Simulation summary

crystal	symmetry	functional	plasma frequency [eV]	√⟨v_F²⟩ [×10⁵ m/s]	ρλ [×10⁻¹⁶ Ω m²]	ħω_p,min [eV]	ω<sub>p</sub>,max [eV]	product of resistivity and electron mean free path along the most favourable axis [×10⁻¹⁶ Ω m²]
orthorhombic TaVCr	Imma	r2SCAN	4.13	4.60	14.1	3.88	4.43	12.2
rhombohedral YUC<sub>2</sub>	R-3m	r2SCAN	1.27	1.65	68.9	1.24	1.32	65.2
Sc4Zr3TaN8	R-3m	r2SCAN	5.74	7.52	11.8	5.04	6.06	10.7
tetragonal CeIr<sub>2</sub>B<sub>2</sub>C	I4/mmm	r2SCAN	2.11	2.98	37.1	1.87	2.23	33.6
rhombohedral BaNi<sub>2</sub>Zn	R-3m	r2SCAN	4.66	5.22	12.3	2.53	5.42	9.26
tetragonal Sc<sub>5</sub>IrPd<sub>4</sub>	P4/mmm	r2SCAN	5.31	5.85	10.7	4.61	5.63	9.60
tetragonal Y<sub>2</sub>RhPd	P4/mmm	r2SCAN	5.57	7.06	12.1	4.82	5.90	11.2
monoclinic Ru<sub>2</sub>As<sub>3</sub>	C2/m	r2SCAN	2.80	3.89	26.2	2.02	3.37	18.3